Computed values

Calculations on Na3Sr3GaAs4 (space group P63mc) with r2SCAN+rVV10 shifted to the HSE06 gap yield a refractive index at long wavelengths of 2.76, an electronic permittivity of 7.63, a refractive index at 589 nm of 3.17, a birefringence at long wavelengths of 0.052, a birefringence at 589 nm of 0.039 and an onset of direct absorption at 1 per μm of 1.29 eV.

With r2SCAN meta-GGA, we obtain for La2IrPt3Al4 (space group P-4m2) a states at Fermi level with spin-orbit coupling of 0.59 per eV per atom and a cohesive energy with spin-orbit coupling of 5.54 eV/atom.